First-principles data

UAu₂Pb (P4/mmm) was studied in DFT-r2SCAN, where its formation energy equals -0.24 eV per atom.

ZnMnS₂ (P3m1) was studied in DFT (LDA), where its largest spin moment on one atom equals 4.761 μB.